Formula	Space group	Theory	Result
SrAgAl	No. 14	r²SCAN	shear modulus 16.9 GPa; Young's modulus 44.7 GPa; Poisson ratio 0.32; density 4.77 g/cm³; hydrostatic bulk modulus 41.5 GPa; universal anisotropy index 1.2
Na$_2$SrV$_4$O$_{12}$	No. 125	r²SCAN	shear modulus 26.4 GPa; Young's modulus 66.1 GPa; Poisson ratio 0.25; density 3.17 g/cm³; hydrostatic bulk modulus 43.8 GPa; universal anisotropy index 0.22
Mn4FeGa3	P-31m	r²SCAN	shear modulus 62 GPa; Young's modulus 155 GPa
Na$_2$BaSnTe$_4$	No. 121	r2SCAN+rVV10	shear modulus 7.9 GPa; Young's modulus 21.4 GPa; Poisson ratio 0.36; density 5.06 g/cm³; hydrostatic bulk modulus 25.9 GPa; universal anisotropy index 6.2
V$_4$AlC$_2$	No. 63	r²SCAN	shear modulus 121 GPa; Young's modulus 305 GPa; Poisson ratio 0.26; density 5.36 g/cm³; hydrostatic bulk modulus 212 GPa; universal anisotropy index 0.56
Ca$_3$ZnGe$_5$O$_{14}$	No. 150	r²SCAN	shear modulus 36.6 GPa; Young's modulus 98.3 GPa; Poisson ratio 0.34; density 4.55 g/cm³; hydrostatic bulk modulus 102 GPa; universal anisotropy index 0.66
BaSrAlNbO6	F-43m	r²SCAN	shear modulus 111 GPa; Young's modulus 277 GPa
Mg$_2$TaPt$_9$	No. 123	r²SCAN	shear modulus 99.9 GPa; Young's modulus 261 GPa; Poisson ratio 0.31; density 18 g/cm³; hydrostatic bulk modulus 226 GPa; universal anisotropy index 0.28
Na$_4$(AsO$_4$)(OH)	No. 62	r²SCAN	shear modulus 29.6 GPa; Young's modulus 74.5 GPa; Poisson ratio 0.26; density 3.05 g/cm³; hydrostatic bulk modulus 50.8 GPa; universal anisotropy index 0.14
Nb$_2$Si$_2$SbTe	No. 99	r²SCAN	shear modulus 74 GPa; Young's modulus 184 GPa
Nb$_3$FeB$_7$	No. 63	r²SCAN	shear modulus 212 GPa; Young's modulus 512 GPa; Poisson ratio 0.21; density 6.85 g/cm³; hydrostatic bulk modulus 294 GPa; universal anisotropy index 0.00
NaCl-type CeO	-	r²SCAN	shear modulus 78 GPa; Young's modulus 192 GPa
MnInVF$_6$	No. 5	r2SCAN+U	shear modulus 10.5 GPa; Young's modulus 28.6 GPa; Poisson ratio 0.36; density 3.66 g/cm³; hydrostatic bulk modulus 29.2 GPa; universal anisotropy index 1.3
Tm$_2$Pd$_2$Pb	No. 127	r²SCAN	shear modulus 32.4 GPa; Young's modulus 87.4 GPa; Poisson ratio 0.35; density 11.7 g/cm³; hydrostatic bulk modulus 95.3 GPa; universal anisotropy index 0.07
CoFeAlO$_4$	No. 91	r2SCAN+U	shear modulus 85.3 GPa; Young's modulus 223 GPa; Poisson ratio 0.31; density 4.82 g/cm³; hydrostatic bulk modulus 196 GPa; universal anisotropy index 0.75
Mg$_2$As	No. 139	r²SCAN	shear modulus 36.7 GPa; Young's modulus 91.6 GPa; Poisson ratio 0.25; density 3.49 g/cm³; hydrostatic bulk modulus 60.0 GPa; universal anisotropy index 0.08